| formula | space group | case | method | remark | formation energy for EF in the middle of the band gap [eV] |
|---|---|---|---|---|---|
| BaAg2GeSe4 | I222, no. 23 | Sb-for-Ge substitution, at the chemical potential limit most favorable to the defect | r²SCAN+rVV10 with HSE06 band edges | - | 0.69 |
| BaMgO2 | Cmcm | N on O's site, site 4c at 0 0.69 0.25, in the growth that favours it most | r²SCAN with HSE06 band edges | - | 1.17 |
| chalcopyrite GaAlAs2 | I-42d, no. 122 | As self-interstitial, at the chemical potential limit most favorable to the defect | r²SCAN with HSE06 band edges | - | 3.27 |
| AgCdAlTe3 | Cm | Te vacancy, site 2a at 0.5 0 0.26, in the growth that favours it most | r²SCAN+rVV10 with HSE06 band edges | - | 1.97 |
| skutterudite CoAs3 | - | C-for-As substitution, at the chemical potential limit most favorable to the defect | r²SCAN with HSE06 band edges | - | 3.20 |
| PbZrO3 | Pbam, no. 55 | missing Zr atom, at the chemical potential limit most favorable to the defect | r²SCAN with HSE06 band edges | further charges may be stable; The perfect crystal gains by a distortion that a defect or a carrier set off in another calculation, so it is probably unstable at 0 K, and these numbers are for the undistorted form | 0.30 |
| BaAs2 | Pc, no. 7 | N-for-As substitution, Wyckoff position 2a at (0.9, 0.35, 0.71), chemical potentials most favourable to the defect | r²SCAN+rVV10 with HSE06 band edges | - | 1.97 |
| SrLaAgSe2S | Cmcm, no. 63 | missing Ag atom, at the chemical potential limit most favorable to the defect | r²SCAN+rVV10 with HSE06 band edges | - | 0.34 |